First-principles data

Calculations on BiSi2Sr6 (#71) with r2SCAN yield a volume of the conventional unit cell of 1302 Å³ and a number of formula units Z of 4.
Calculations on Cu3SnO5 (P21) with r2SCAN+rVV10 yield a volume of the conventional unit cell (Z = 8) of 769.0 Å³ and a volume per atom of 10.68 Å³.
Calculations on Cl8Ga2Pb3 (#12) with r2SCAN+rVV10 yield a volume of the conventional unit cell (26 atoms) of 821.1 Å³.
Calculations on BiMnO3 (#99) with PBE yield a volume of the conventional unit cell (5 atoms) of 62.94 Å³.
Calculations on Ag2Al4Cu3 (#44) with r2SCAN yield a volume of the conventional unit cell of 257.4 Å³ and a number of formula units Z of 2.
Calculations on VMoC (P3m1) with PBEsol yield a volume of the conventional unit cell (Z = 1) of 34.27 Å³ and a volume per atom of 11.42 Å³.
With PET-OMat-S (machine-learned potential), we obtain for CoNiSc6 (#69) a volume of the conventional unit cell (32 atoms) of 650.4 Å³ and a volume per atom of 20.32 Å³.
Calculations on AlGaIn4N6 (#8) with PET-MAD-S 1.6 (machine-learned potential) yield a volume of the conventional unit cell of 331.0 Å³ and a number of atoms in the cell of 24.